First-principles data

SrLa3Mg4 [No. 141]
functional: GGA-PBEsol
unit cell volume: 992.4 Å³
number of formula units Z: 4

Au2AgSn [No. 187]
functional: GGA-PBEsol
unit cell volume: 84.90 Å³
number of atoms in the cell: 4
volume per atom: 21.23 Å³

InAlSn3N4 [No. 1]
functional: r2SCAN+rVV10
unit cell volume (Z = 4): 564.8 Å³

PrFe4P12 [Im-3]
functional: PBE+D3
unit cell volume: 462.4 Å³
number of atoms in the cell: 34